DFT results

According to r2SCAN+rVV10, harmonic, CsIn2Te4 (P-1) has a r2SCAN ratio of the top to the bottom of the first phonon gap (1 if gapless) of 1.14, a vibrational zero-point energy at the r²SCAN level of 16.8 meV atom⁻¹ and a r2SCAN phonon entropy Sph(298 K) of 360.5 J/(mol K).
At the r2SCAN meta-GGA level, intermetallic Cs₅Sr (#65) shows an E above hull of 75 meV atom⁻¹, a cohesive energy of 0.79 eV per atom, a total density of states (TDOS) at EF of 0.85 per eV per atom, an unenhanced Sommerfeld coefficient γ of 11.94 mJ/(mol K²) and a density of 1.98 g/cm^3.